amorphous O60La20Al20, O-site H (H_O), site-averaged, E_F − E_VBM = 0, reservoirs: H2 molecules and O2 molecules | r2SCAN (remark: the same calculation in HSE06 failed its lab check; a learned potential made the glass) | defect formation energy (q = +1) 2.07 eV | defect formation energy (q = 0) 6.00 eV | defect formation energy (q = -1) 9.77 eV
amorphous Al50N50, K in an interstitial position (K_i), site-averaged, E_F at the VBM, referenced to bcc K | r2SCAN (remark: the same calculation in HSE06 failed its lab check in oxides; a learned potential made the glass) | defect formation energy (q = +1) 1.37 eV | defect formation energy (q = 0) 3.66 eV
amorphous O60Ga40, O-site N (N_O), site-averaged, E_F − E_VBM = 0, reservoirs: N2 molecules and O2 molecules | r2SCAN (remark: the same calculation in HSE06 failed its lab check; a learned potential made the glass) | defect formation energy (q = +1) 3.85 eV | defect formation energy (q = 0) 4.65 eV | defect formation energy (q = -1) 5.78 eV
amorphous Sc2O3, H on O's site, mean over sites, Fermi level at the valence band's top, against H2 molecules and O2 molecules | HSE06 (remark: this method failed its lab check; a learned potential made the glass) | defect formation energy (q = +1) 1.11 eV | defect formation energy (q = 0) 5.95 eV | defect formation energy (q = -1) 10.79 eV
amorphous Zr2Al2O7, O vacancy, mean over sites, Fermi level at the valence band's top, against O2 molecules | r2SCAN (remark: the same calculation in HSE06 failed its lab check; a learned potential made the glass) | defect formation energy (q = +2) -0.14 eV | defect formation energy (q = +1) 3.01 eV | defect formation energy (q = 0) 6.25 eV | defect formation energy (q = -1) 10.27 eV | defect formation energy (q = -2) 14.20 eV
Al2O3, neutral O-site vacancy (V_O) (on the site with bonds of Al 1.75, Al 1.75, Al 1.87 Å), θ-phase, net charge 0 | HSE06 (remark: this method missed its lab check) | E_form vs. ½ O2(g) 6.44 eV
amorphous Al3O3N, Cl on O's site, mean over sites, Fermi level at the valence band's top, against Cl2 molecules and O2 molecules | r2SCAN (remark: the same calculation in HSE06 failed its lab check in oxides; a learned potential made the glass) | defect formation energy (q = +1) 2.41 eV | defect formation energy (q = 0) 6.08 eV | defect formation energy (q = -1) 9.60 eV
amorphous O63.64La18.18Hf18.18, O-site C (C_O), mean of the sampled sites, Fermi energy at the valence band edge, μ_C from graphite, other μ from molecular O2 | r2SCAN (remark: the same calculation in HSE06 failed its lab check; a learned potential made the glass) | defect formation energy (q = +2) 3.68 eV | defect formation energy (q = +1) 5.80 eV | defect formation energy (q = 0) 8.40 eV | defect formation energy (q = -1) 11.09 eV | defect formation energy (q = -2) 13.73 eV